Calculated properties

At the r²SCAN level, Al3Gd (#166) shows a number of electrons in occupied 5d states per Gd atom of 2.7, a Gd 5d-band center vs. E_F (occupied states) of -2.26 eV, a number of electrons in occupied 4f states per Gd atom of 7.0, a Gd 4f-band center vs. E_F (occupied states) of -4.94 eV, a number of electrons in occupied 3p states per Al atom of 2.0 and an Al 3p-band center vs. E_F (occupied states) of -3.10 eV.

At the LDA level, 2H-vanadium disulfide (+3.6% shear deformation between [1-100] and [0001]) shows a calculated energy band gap of 0.00 eV.